DFT results

| compound | space group | system | method | substitution energy [eV] |
|---|---|---|---|---|
| Al6ZrSc2 | P6/mmm, hexagonal | Ta substitutional on Zr, 1/6 substitution | PBEsol | 1.36 |